DFT results

Ag5(BF4)2F4 [P-1, #2] / r2SCAN and HSE06 / high-frequency relative permittivity 2.72 / lattice contribution to the permittivity ε_latt 3.93 / refractive index 1.65 / linear birefringence 0.142 / reflectance in the transparent region below the gap 0.060 / α_el 21.7 Å³ per formula unit
Na3Sc4NbO6N2 [R-3m, #166] / r2SCAN+rVV10 / lowest of the three principal plasma energies 0.00 eV / principal plasma energy ratio ħω_p,mid/ħω_p,max 1 / solar absorptivity of a planar surface 64 % / T_vis (daylight, 10 nm thick film) 76 % / plasmonic quality factor −ε_1/ε_2 at 633 nm 0.00 / reflectivity at 633 nm 11 %
C24H34N2O12 [P-1, #2] / r2SCAN+rVV10 shifted to the HSE06 gap / RI (long-wavelength limit) 1.67 / high-frequency relative permittivity 2.78 / refractive index at a wavelength of 589 nm 1.70 / long-wavelength Δn 0.203 / birefringence at 589 nm 0.221 / Abbe number (ν_d) 25
Sn3O2I2 [Pnma, #62] / hybrid DFT (HSE06) / calculated minimum direct band gap 2.16 eV / calculated energy gap including spin-orbit interaction 1.91 eV
BaHf4(PO4)6 [R-3, #148] / DFT (r2SCAN) / E_f -3.06 eV atom⁻¹
Fe3Co [P4/mmm, #123] / PBEsol+DMFT at 600 K with a fixed double counting / proportion of states on the magnetic ions at the poorer edge of the DMFT band gap, defined as 0 if the gap is absent or set by a broad band 0.00 % / site-averaged persistent magnetic moment μ_Fe in DMFT 2.00 Bohr magnetons
Au6ZnGa [P-6m2, #187] / PET-OMAD-S (machine-learned potential) (remark: without LO-TO splitting) / highest-frequency Γ mode without LO–TO splitting 160 cm^-1
SrCa4CdSe6 [C2/m], -2.4% biaxial strain in the (010) plane / r2SCAN0 / calculated band gap 3.97 eV
Pd6Cu5Se [Immm] / DFT (r2SCAN) / bare intraband plasma frequency ħω_p 3.20 eV / smallest eigenvalue of the unscreened plasma frequency tensor 2.91 eV / plasmonic quality factor −ε_1/ε_2 at 633 nm 0.38 / solar absorptivity of the opaque material 37 % / T_vis of a 10 nm film 25 % / width of the hyperbolic region 0.00 eV
L21 Co2FeGe / PBEsol+DMFT at 600 K with a fixed double counting / proportion of states on the magnetic ions at the poorer edge of the DMFT band gap, defined as 0 if the gap is absent or set by a broad band 0.00 %
Hf3SiO8 [P-43m] / the RPA on formation and cohesion (on r2SCAN's orbitals) / E_coh (RPA) 7.15 eV atom⁻¹ / RPA formation energy -3.55 eV atom⁻¹
SrPt4Au8 [I4/mmm, #139] / DFT (r2SCAN) / E_f -0.24 eV atom⁻¹
Ta2NiAl3 [P6_3/mmc, #194] / PBEsol+DMFT / largest screened d-shell local moment in the paramagnetic phase 0.029 Bohr magnetons / max. d-shell μ_inst 0.990 Bohr magnetons / quasi-particle mass in units of the bare band mass 1.066
CsLi2Sb [Pmmn, #59], (100) surface, 4.8 Å film / DFT (r2SCAN) / surface electron affinity 1.51 eV
MgBi2O4 [C2/m, #12] / hybrid DFT (HSE06) / calculated band gap 2.82 eV
Cs2NaTa3O9 [P-3m1, #164] / MACE-MPA-0+D3(BJ) (machine-learned potential) / C44 118.3 GPa / Poisson's ratio (Voigt–Reuss–Hill average) 0.241 / longitudinal sound velocity v_l (polycrystalline) 6.405 km s⁻¹ / speed of sound (shear waves, polycrystal) 3.740 km s⁻¹ / Debye temperature (elastic) 518.3 K